[r2SCAN shifted to the HSE06 gap] triclinic AsKO6Pu [No. 2]: RI (long-wavelength limit) = 1.73, high-frequency dielectric constant = 3.01, 589 nm refractive index = 1.77, static electronic birefringence = 0.088, birefringence at a wavelength of 589 nm = 0.077, Abbe number = 25
[r2SCAN+rVV10 shifted to the HSE06 gap] C17H21N [P-1]: photon energy hν at the 1 per micron onset of direct absorption = 4.87 eV, theoretical absorption edge offset above Eg = 0.03 eV, photon energy hν at the 10 per micron onset of direct absorption = 5.59 eV, coefficient of direct absorption for 589 nm light = 0.00 per μm, maximum theoretical PV efficiency for a 0.5-micrometer-thick absorber (direct absorption only) = 0.0 %
[DFT (r2SCAN)] orthorhombic BaF4Zn [No. 62]: incompressibility = 59 GPa
[DFT (r2SCAN)] Zr2Si [I4/mcm]: elastic shear modulus = 96 GPa, elastic modulus = 232 GPa
[DFT (r2SCAN)] monoclinic Au2Ga8Zn [No. 12]: mean Bader atomic volume of gold = 24.1 Å³, mean Bader atomic volume of zinc = 13.2 Å³, mean Bader atomic volume of gallium = 18.1 Å³
[DFT (r2SCAN)] (1 1 1)-oriented MgCu4Sn-type MgNi4Y surface, a half layer of Mg termination above Ni and, on the other side, a half layer of Mg termination above 3 Ni: avg. surface energy γs = 1.84 J m⁻², average isotropic surface stress (positive = tensile) = 1.5 N/m
[hybrid DFT (HSE06)] monoclinic Cl2Hg2O2Sr [No. 14], F_O center, site multiplicity 4, Wyckoff letter e, coordinates 0.33 0.08 1.0: (+1/-1) CTL above the VBM = 2.18 eV, (+1/-1) CTL below the CBM = 0.90 eV
[r2SCAN shifted to the HSE06 gap] monoclinic CaN4PmRe [No. 11]: refractive index (589 nm, 13° from c) = 2.33, nb(589 nm) = 2.35, refractive index at 589 nm in a direction 11° from the a axis = 2.44
[r2SCAN+U] cubic AmCrEuO6Sn [No. 216]: reflectivity for light of wavelength 450 nm = 17 %, reflectivity for light of wavelength 550 nm = 16 %, reflectivity for light of wavelength 633 nm = 15 %, reflectivity for light of wavelength 650 nm = 14 %
[r2SCAN with HSE06 band edges] diamond cubic Si [No. 227], Mg_i center, at the defect's most favorable μ limit (remark: further charges may be stable): defect formation energy E^f for a mid-gap Fermi level = 2.16 eV
[hybrid DFT (HSE06)] monoclinic Al3CoCu2LiScTa [No. 6], +0.8% biaxial strain parallel to (001): theoretical energy gap = 0.00 eV
[r2SCAN+U] monoclinic AtFeNa2O6 [No. 14]: absolute local spin moment on Fe including SOC = 3.90 μ_B
[HSE06 + SOC] Si0.5625Ge0.4375/Si on Ge(001): CBM of the second layer relative to the first layer = -0.378 eV, VBM of the first layer relative to the second layer = 0.207 eV, theoretical energy gap of the first layer = 0.640 eV, theoretical energy gap of the second layer = 0.469 eV
[DFT (r2SCAN)] BeHfO3 [R-3c], temperature: 300: lattice thermal conductivity κL in the c direction at 300 K from the phonon BTE with the r2SCAN functional = 19.11 W m⁻¹ K⁻¹, r2SCAN lattice thermal conductivity to linear CTE ratio κL/α at 300 K = 7.02 MW/m
[DFT (r2SCAN)] Cu2InGaSe3S [Cm]: E_form = -0.59 eV/atom
[DFT (r2SCAN)] tetragonal Co2Ir9Ru [No. 123]: E_form = 0.00 eV/atom
[r2SCAN+U+rVV10] monoclinic MnBr2·2H2O [No. 12]: calculated density = 3.22 g/cc [experimental value: density = 3.102 g/cm³ (CoCl2·2H2O type, monoclinic, 298 K, X-ray density)]
[r2SCAN with HSE06 band edges] Mg2GeO4 [Pnma], F on O's site, site 8d at 0.16 0.52 0.27 (remark: further charges may be stable): (+1/-1) CTL above the VBM = 4.22 eV, (+1/-1) CTL below the CBM = 1.25 eV
[DFT (r2SCAN)] rhombohedral Co3NiY2 [No. 166]: PDOS(EF) of yttrium 4d orbitals per eV per atom of Y = 0.23, PDOS(EF) of cobalt 3d orbitals per eV per atom of Co = 0.25, PDOS(EF) of nickel 3d orbitals per eV per atom of Ni = 0.18
[hybrid DFT (HSE06)] RbKTe2 [P-62m]: theoretical minimum direct band gap = 1.72 eV, theoretical Eg^SOC = 0.77 eV
[DFT (r2SCAN)] tetragonal Ge2LaRhZn [No. 119]: lightness in the CIE L*a*b* color space = 76, colour parameter a* = -1, CIELAB b* = 1, metric chroma C*ab = 2
[DFT (r2SCAN)] monoclinic Al2Ba [No. 12]: real part of the dielectric function at 633 nm = 6.0, imaginary part of the dielectric function at 633 nm = 16
[DFT (LDA)] rocksalt GaTe, uniaxial [111] strain of -3%: electronic DOS in a window of about ±0.2 eV centered on the Fermi energy = 0.381 states/eV per atom, Fermi-surface average of vF = 11.81 10⁵ m/s, strain-induced change in total energy = 3.427 meV atom⁻¹, uniaxial stress (+ tensile, − compressive) = -1.687 GPa
[r2SCAN+U] rhombohedral O12PuRb2Ta3 [No. 166]: E_form = -2.83 eV/atom